DFT results

orthorhombic ordered W₀.₇₅Mo₀.₂₅S₂ (Imm2) by r2SCAN+rVV10 -> conventional cell volume 433.6 Å³, number of atoms in the cell 24
In3GaP2As2 (Amm2) by PBEsol -> conventional cell volume (16 atoms) 405.8 Å³, volume per atom 25.36 Å³
rhombohedral MnFeF₆ (R-3) by r²SCAN (remark: not the ground state) -> conventional cell volume (hexagonal axes) 311.9 Å³, number of formula units Z 3, volume per atom 13.00 Å³
cubic Ta₃Ni (Pm-3n) by PET-OMat-S (machine-learned potential) -> conventional cell volume (Z = 2) 131.6 Å³, volume per atom 16.45 Å³